DFT results

According to r2SCAN, interstitial H next to interstitial H in CaF2 in Fm-3m has a transition level ε(2+/0) measured from the VBM of 2.70 eV and a transition level ε(0/2−) measured from the VBM of 6.87 eV.
According to r2SCAN with HSE06 band edges, Te vacancy in Cu2Ga2TeS3 in C2 (remark: further charges may be stable) has a transition level ε(2+/0) measured from the VBM of 0.31 eV, a transition level ε(2+/0) measured down from the CBM of 1.46 eV, a transition level ε(0/−) measured from the VBM of 1.40 eV, a transition level ε(0/−) measured down from the CBM of 0.37 eV, a transition level ε(−/2−) measured from the VBM of 1.62 eV and a transition level ε(−/2−) measured down from the CBM of 0.15 eV.
At the r2SCAN+rVV10 with HSE06 band edges level, bismuth-site tin in rhombohedral bismuth triselenide (remark: further charges may be stable) shows a transition level ε(+/−) measured from the VBM of 0.52 eV and a transition level ε(+/−) measured down from the CBM of 0.30 eV.
According to r2SCAN+rVV10 with HSE06 band edges, copper-site magnesium in Cu2Al2Te3S in C2 has a transition level ε(+/−) measured from the VBM of 1.89 eV and a transition level ε(+/−) measured down from the CBM of 0.17 eV.
At the HSE06 level, an oxygen vacancy defect in Mg3ZnO4 in Cmmm (4h site at (0.25, 0, 0.5)) (remark: further charges may be stable) shows a transition level ε(2+/+) measured from the VBM of 2.65 eV, a transition level ε(2+/+) measured down from the CBM of 2.64 eV, a transition level ε(+/0) measured from the VBM of 3.11 eV and a transition level ε(+/0) measured down from the CBM of 2.18 eV.
At the HSE06 level, zirconium-site titanium adjacent to zirconium-site strontium in m-zirconium oxide shows a transition level ε(2−/3−) measured from the VBM of 4.35 eV and a transition level ε(2−/3−) measured down from the CBM of 0.86 eV.
At the r2SCAN with HSE06 band edges level, neodymium-site magnesium in NdSF in P4/nmm (remark: further charges may be stable; 4f levels left out) shows a transition level ε(0/−) measured from the VBM of 0.42 eV and a transition level ε(0/−) measured down from the CBM of 1.74 eV.
At the HSE06 level, a silicon vacancy defect in SiP2O7 (silicon diphosphate) in P6_3/m shows a transition level ε(2+/+) measured from the VBM of 0.45 eV, a transition level ε(2+/+) measured down from the CBM of 7.74 eV, a transition level ε(+/0) measured from the VBM of 1.41 eV, a transition level ε(+/0) measured down from the CBM of 6.77 eV, a transition level ε(0/−) measured from the VBM of 2.65 eV and a transition level ε(0/−) measured down from the CBM of 5.54 eV.
At the r2SCAN with HSE06 band edges level, Y on Ca's site in rock-salt CaS in Fm-3m shows a transition level ε(+/0) measured from the VBM of 3.37 eV and a transition level ε(+/0) measured down from the CBM of 0.05 eV.
According to PBE0, C on N's site next to interstitial H in h-BN in P63/mmc (remark: C_N–H_i(-2) is lower with its parts further apart) has a transition level ε(0/2−) measured from the VBM of 5.28 eV.
At the DD-RSH-CAM level, oxygen-site sulfur in shcherbinaite (vanadia) (Wyckoff position 4e at (0.25, 0.1, 0.49)) (remark: further charges may be stable) shows a transition level ε(4+/0) measured from the VBM of 2.99 eV and a transition level ε(4+/0) measured down from the CBM of 1.49 eV.
At the HSE06 level, B vacancy in cristobalite-type BAsO4 in I-4 (remark: further charges may be stable) shows a transition level ε(−/2−) measured from the VBM of 3.93 eV, a transition level ε(−/2−) measured down from the CBM of 2.93 eV, a transition level ε(2−/3−) measured from the VBM of 4.47 eV and a transition level ε(2−/3−) measured down from the CBM of 2.39 eV.